Simulation summary

Sr₂FeAlO₆ (space group Fm3̄m) | r²SCAN+U | Sr 4d projected DOS at the Fermi level (states/eV per Sr atom): 0.003 | Fe 3d projected DOS at the Fermi level (states/eV per Fe atom): 0.038 | Al 3p projected DOS at the Fermi level (states/eV per Al atom): 0.001 | O 2p projected DOS at the Fermi level (states/eV per O atom): 0.098